Computed values

Calculations on FeCoPt6 (P4/mmm, no. 123) with DFT (r2SCAN) yield a magnetic moment of 0.00 μB/formula unit. Calculations on Al15Ti8IrO40 (P1) with hybrid DFT (HSE06) yield a total magnetic moment of 0.00 μB per formula unit. Calculations on KAuGeH (P3m1, no. 156) with DFT-PBE yield a magnetic moment of 0.00 μB per formula unit. Calculations on MnBi2O6 (P-31m, no. 162) with N12 (remark: not the ground state) yield a total magnetic moment per formula unit of 2.67 μB. With r²SCAN+rVV10, we obtain for TaVMn (Imma) a total magnetic moment per formula unit of 0.00 μB. With DFT-PBEsol, we obtain for Cr3NiBi4 (P-3m1, no. 164) (remark: another spin order may be lower) a magnetic moment of 10.18 μB/formula unit. With DFT (r2SCAN), we obtain for CsCl-type ZnMn (remark: other calculations of this phase find no net moment) a magnetic moment of 3.74 μB per formula unit. Calculations on Ca3Mn2N2F4 (Immm, no. 71) with DFT (r2SCAN) yield a magnetic moment of 0.00 μB per formula unit. Calculations on InGa3Sb4 (P-43m) with HSE06+D3 yield a magnetic moment of 0.00 μB/formula unit. Calculations on C4H8CuN2O4 (P21/c, no. 14) with r²SCAN+D3(BJ) yield a magnetic moment of 1.00 μB per formula unit. With DFT (r2SCAN), we obtain for Ti3Pt5 (Ibam, no. 72) a total magnetic moment per formula unit of 0.00 μB. With DFT (r2SCAN), we obtain for MnFe2PtNi2 (Pmmm, no. 47) (remark: another spin order may be lower) a magnetic moment of 11.20 μB per formula unit. With r²SCAN+rVV10, we obtain for RuIF5 (P-1) a total spin moment of 0.00 μB/formula unit. With r²SCAN+rVV10, we obtain for Pd3CuIn4 (Im-3m, no. 229) a net moment of 0.00 μB/formula unit. Calculations on MgY4Ni (F-43m, no. 216) with DFT-PBE yield a net magnetic moment per f.u. of 0.00 μ_B. With DFT (r2SCAN), we obtain for Co3CuAl2 (P3m1, no. 156) (remark: another spin order may be lower) a total magnetic moment of 4.80 μB per formula unit. Calculations on Mo3Te3Se (R-3, no. 148) with r²SCAN+rVV10 yield a net moment per formula unit of 0.00 μB. With r²SCAN+rVV10, we obtain for ZnSn2As3 (Imm2, no. 44) a total spin moment of 0.00 μB/formula unit. Calculations on ZrCrIr6 (P4/mmm, no. 123) with DFT-PBEsol (remark: another spin order may be lower) yield a total magnetic moment of 0.64 μB per formula unit. With DFT (r2SCAN), we obtain for KNaS (P-62m, no. 189) a magnetic moment per formula unit of 0.00 μB. With DFT (LDA), we obtain for Co2PtPd (Pmmm, no. 47) (remark: another spin order may be lower) a total spin moment per formula unit of 4.32 μB. Calculations on GeRu2O6 (P-31m) with hybrid DFT (HSE06) (remark: another spin order may be lower) yield a total spin moment of 4.00 μB per formula unit. With PBE+D3(BJ), we obtain for Sn3CuO4 (P4mm, no. 99) (remark: another spin order may be lower) a total magnetic moment of 0.81 μB per formula unit. With DFT-PBE, we obtain for Ba3Ni4P4 (Immm) a magnetic moment of 0.00 μB per formula unit. With r²SCAN+U, we obtain for CuCr2O7 (C2/c) (remark: the magnetic order is undecided) a net moment per formula unit of 0.00 μB. With DFT (LDA), we obtain for MnFe2Ni (I4/mmm, no. 139) (remark: doubtful) a net magnetic moment of 1.84 μB per formula unit. With DFT (r2SCAN), we obtain for Ti2NiSi2 (C2/m, no. 12) a total magnetic moment per formula unit of 0.00 μB. With r²SCAN+rVV10, we obtain for Nb3TeI7 (P3m1, no. 156) a magnetic moment per formula unit of 0.00 μB. Calculations on Lu5Rh3 (P63/mcm) with DFT (r2SCAN) yield a magnetic moment of 0.6 μB/formula unit. With hybrid DFT (HSE06), we obtain for Co3SiAl2 (P4/mmm, no. 123) a net moment of 1.83 μB/formula unit. With DFT-PBEsol, we obtain for NaBaMgGaSe4 (I-4, no. 82) a magnetic moment per formula unit of 0.00 μB. Calculations on chalcopyrite BeSnAs2 (I-42d) with hybrid DFT (HSE06) yield a magnetic moment per formula unit of 0.00 μB.